formula & symmetry & functional & remark & result \\
\hline
hexagonal Al$_{6}$CeLi$_{3}$ & P6/mmm & GGA-PBE & - & volume of the conventional unit cell (Z = 1) 191.4 Å³; volume per atom 19.14 Å³ \\
tetragonal ordered Cd$_{0.6}$Zn$_{0.4}$Se$_{0.2}$Te$_{0.8}$ & I$\bar{4}$m2 & Stillinger-Weber (force field) & - & volume of the conventional unit cell 607.8 Å³; number of atoms in the cell 20; volume per atom 30.39 Å³ \\
monoclinic ordered In$_{0.6}$Ga$_{0.2}$Al$_{0.2}$N & Cm & GGA-PBEsol & - & volume of the conventional unit cell 234.8 Å³; number of atoms in the cell 20; volume per atom 11.74 Å³ \\
Ti2FeRe & P4/mmm & GGA-PBEsol & - & volume of the conventional unit cell (Z = 1) 54.69 Å³; volume per atom 13.67 Å³ \\
orthorhombic Li$_{3}$H$_{2}$F & Cmc2$_{1}$ & r²SCAN & - & volume of the conventional unit cell (Z = 4) 236.4 Å³ \\
rhombohedral RuBiO$_{3}$ & R3m & GGA-PBEsol & - & volume of the conventional unit cell (hexagonal axes) 188.2 Å³; number of formula units Z 3; volume per atom 12.54 Å³ \\
triclinic GaYSc$_{6}$N$_{8}$ & P$\bar{1}$ & GGA-PBEsol & doubtful: it relaxed to a cell whose proportions differ from the given one's by over 8% & volume of the conventional unit cell (16 atoms) 182.8 Å³ \\
orthorhombic ordered HfVSi$_{0.25}$Ge$_{0.75}$ & Amm2 & MACE-MPA-0 (machine-learned potential) & - & volume of the conventional unit cell 395.5 Å³; number of atoms in the cell 24 \\
monoclinic Ga$_{2}$InBAs$_{4}$ & Cm & r²SCAN & - & volume of the conventional unit cell (16 atoms) 346.3 Å³; volume per atom 21.64 Å³ \\
hexagonal PbHf$_{4}$O$_{2}$ & P6$_{3}$/mmc & r²SCAN & - & volume of the conventional unit cell 230.9 Å³; number of formula units Z 2 \\
tetragonal LuHSe & P4/nmm & r2SCAN+rVV10 & - & volume of the conventional unit cell 93.42 Å³; number of atoms in the cell 6 \\
hexagonal W$_{6}$Ga$_{2}$KN$_{9}$ & P$\bar{6}$ & r²SCAN & - & volume of the conventional unit cell 219.2 Å³; number of atoms in the cell 18 \\
monoclinic CrF$_{2}$ & P2$_{1}$/c & vdW-DF2 & - & volume of the conventional unit cell (6 atoms) 84.42 Å³; volume per atom 14.07 Å³ \\
orthorhombic Sn$_{2}$In$_{6}$Ag$_{2}$AuCu$_{5}$ & Fmm2 & r²SCAN & - & volume of the conventional unit cell 1223 Å³; number of atoms in the cell 64; volume per atom 19.11 Å³ \\
orthorhombic Ga$_{2}$InAs$_{3}$ & Cmc2$_{1}$ & GFN1-xTB (tight binding) & - & volume of the conventional unit cell 584.3 Å³; number of atoms in the cell 24 \\
monoclinic ZnSrP & C2/m & PBEsol+D3(BJ) & - & volume of the conventional unit cell 263.5 Å³; number of formula units Z 4 \\
monoclinic InCd$_{2}$NaSe$_{3}$S & Cm & GGA-PBEsol & - & volume of the conventional unit cell 450.0 Å³; number of formula units Z 2 \\
Hg2NI & P63/mmc & HSE & - & volume of the conventional unit cell 455.5 Å³; number of atoms in the cell 16; volume per atom 28.47 Å³ \\
Rb3CaMgSbO6 & C2 & r²SCAN & - & volume of the conventional unit cell 363.6 Å³; number of atoms in the cell 24 \\
half-Heusler NiTiGe & F$\bar{4}$3m & PET-OMAD-S (machine-learned potential) & - & volume of the conventional unit cell 175.0 Å³; number of formula units Z 4 \\
3R-MoSSe & R3m & GFN1-xTB (tight binding) & doubtful: it relaxed to a cell whose proportions differ from the given one's by over 8% & volume of the conventional unit cell (hexagonal axes) 167.7 Å³; number of atoms in the cell 9 \\
trigonal Cd$_{3}$Be$_{3}$Se$_{2}$Te$_{4}$ & P3m1 & AM05+U & - & volume of the conventional unit cell 315.9 Å³; number of atoms in the cell 12 \\
Li8S3O & Pm-3m & PET-MAD-S 1.6 (machine-learned potential) & - & volume of the conventional unit cell (12 atoms) 159.6 Å³ \\
rhombohedral Sc$_{4}$HgAs$_{4}$Se & R3m & HSE & - & volume of the conventional unit cell (hexagonal axes, Z = 3) 857.4 Å³; volume per atom 28.58 Å³ \\